Simulation summary

- Zr2Ru3Bi2 in R3m, No. 160: HSE calculated band gap 0.64 eV
- NaGa3O2F6 in P-3m1, No. 164: r2SCAN + SOC valence-band spin splitting 0.00 meV, linear-in-k valence-band spin-splitting parameter 0.00 eV Å, conduction-electron spin splitting 0.00 meV, conduction band spin splitting parameter α_c 0.00 eV Å
- BaAu2Zn5 in Immm, No. 71: r²SCAN (ρλ)_max (worst transport axis) 17.1 ×10⁻¹⁶ Ω m²
- Sr2AgBiO6 in P21/c, No. 14: r²SCAN (remark: without LO-TO splitting) highest-frequency Γ mode without LO–TO splitting 631 cm⁻¹
- C14H16CdN2O6S in C2/c, (010) surface, ending in 2 H (out of H2S) over 2 C (out of C6H4O4), 2 H, half a plane of C, 2 H, C4H4O4 (out of C6H4O4), S (out of H2S) and C2N2, from the bulk band edges: r2SCAN+rVV10 surface electron affinity 2.22 eV
- Ho3CrB7 in Cmcm: r²SCAN (ρλ)_max (worst transport axis) 207 ×10⁻¹⁶ Ω m²
- Cd0.733Mg0.267CN2 in R-3m, random alloy: HSE calculated band gap 3.89 eV
- Hf4FeSi in P4/mcc, No. 124: r²SCAN magnetic moment at the Hf site -0.15 μB, magnetic moment at the Fe site 2.10 μB
- Ag2CdSiSe4 in I-42m, No. 121: r²SCAN volume per atom 25.7 Å^3/atom
- YFe2AsN in Cmcm, No. 63: r²SCAN elastic tensor component C44 79.1 GPa, elastic tensor component C55 83.7 GPa, elastic tensor component C66 75.7 GPa
- SrAg2GeTe4 in I222, No. 23: HSE calculated fundamental gap including spin–orbit effects 0.00 eV
- Eu2Zn(BO3)2 in C2/m: r²SCAN electron effective mass m_e* along the b direction 0.48 m_e, effective mass of electrons at an angle of 7° to the normal of the ab plane 0.50 m_e, electron effective mass along a direction 7° from [100] 0.71 m_e
- MgGa2Te2S2 in P-3m1: HISS HISS-predicted energy gap 2.49 eV, calculated HISS minimum direct gap minus fundamental gap 0.61 eV
- YAlN2 in P3121, No. 152: HSE volume per atom 13.0 Å^3/atom
- SrMg2Pt in Cmcm, No. 63: r²SCAN elastic tensor component C44 20.7 GPa, elastic tensor component C55 27.3 GPa, elastic tensor component C66 27.6 GPa
- SrAu5Ga in I-4m2, No. 119: HSE calculated band gap 0.00 eV
- LaNiCu2 in R-3m, No. 166: r²SCAN mass per unit volume 7.451 g/cm^3, average distance from each atom to its closest neighbor 2.543 angstrom, unit-cell edge length a 4.138 angstrom, cell length c 14.64 angstrom, avg. NN distance at the La site (14 neighbors) 3.209 angstrom
- Sr2N2H in C2/c, No. 15: HSE frequency of the lowest Γ-point optical mode (negative values denote imaginary frequencies) 83.89 cm⁻¹
- LiMoO2(PO4) in P21/c: r²SCAN frequency of the highest phonon mode 1151 cm⁻¹, highest LO phonon frequency at Γ 1143 cm⁻¹, phonon band centre 470 cm⁻¹, Θ_D from the first moment of the phonon DOS 902 K, maximum phonon gap 207 cm⁻¹, zero-point vibrational energy (ZPVE) 87.4 meV per atom
- Ag2TaNbO6 in R3, No. 146: r2SCAN+rVV10 volume per atom 12.1 Å^3/atom
- Ba2Ag2In in P4/mbm: r²SCAN bare plasma frequency ω_pl 3.61 eV, rms Fermi velocity ⟨v_F²⟩^(1/2) 4.59 ×10⁵ m/s, figure of merit ρ_0λ 19.3 ×10⁻¹⁶ Ω m², ħω_p,min 3.60 eV, ω_p,max 3.63 eV, figure of merit ρλ along the optimal transport axis 18.7 ×10⁻¹⁶ Ω m²
- BaThO3 in R3c: r2SCAN+rVV10, harmonic min ω_opt(Γ) (r2SCAN, < 0 if imaginary) 35 cm⁻¹, highest optical phonon frequency at the Gamma point calculated with r2SCAN without LO/TO splitting 701 cm⁻¹, lowest r2SCAN phonon frequency at zone-boundary points q = G/2 (negative if imaginary) 35 cm⁻¹, largest imaginary phonon frequency (r2SCAN, given as negative, 0 if none) 0 cm⁻¹, maximum phonon frequency (r2SCAN) 701 cm⁻¹, average phonon frequency ⟨ω⟩ calculated with r2SCAN 229 cm⁻¹
- Sr2ZnS3 in Pnma, No. 62, iron incorporated on the zinc sublattice (Fe_{Zn}): r2SCAN with HSE06 band edges number of unpaired electrons in the +1 charge state 5, number of unpaired electrons in the 0 charge state 4, number of unpaired electrons in the -1 charge state 3
- Cu3MgNi4O12 in Im-3: r2SCAN+U reflectance dip wavelength 520 nm, reflectance at the dip minimum 26 %
- rock-salt lead monoselenide: r2SCAN+rVV10 and r2SCAN average LO phonon energy 18 meV
- GaSb(100) with a WN(10-10) overlayer: r2SCAN+rVV10 (remark: this method failed a lab check: work of separation) ideal work of separation (W_sep) 0.551 J/m2
- Y5In2O2 in Imma: r²SCAN Y 4d partial density of states at the Fermi level per eV per Y atom 0.68, In 5s partial density of states at the Fermi level per eV per In atom 0.012, In 5p partial density of states at the Fermi level per eV per In atom 0.15, O 2p partial density of states at the Fermi level per eV per O atom 0.024
- ScPdSi in Pnma, No. 62: r²SCAN (ρλ)_max (worst transport axis) 35.5 ×10⁻¹⁶ Ω m²
- PbCd4Se5 in Imm2, +1.8% shear strain between [100] and [010]: r²SCAN calculated band gap 1.58 eV
- Pa2BeB10 in Pbam, No. 55: r²SCAN mean interband ε″ (800–2500 nm) 29
- FeIn2O4 in I41/amd, No. 141: r2SCAN+U electron DOS mass m_de 0.26 m_e, N_c at room temperature 3.3e+18 cm⁻³, splitting between the lowest CB and the next like-spin CB 2.57 eV, m_h* 4.7 m_e, m_dh* 4.1 m_e, hole effective density of states (Nv) at room temperature 2.1e+20 cm⁻³
- Ba3Sc(CO3)F7 in Cmcm, No. 63, vacant oxygen site (Va_{O}), 8g site at (0.1, 0.59, 0.25): r2SCAN with HSE06 band edges (remark: further charges may be stable) emission FWHM at room temperature for electron capture in charge state +1 1.10 eV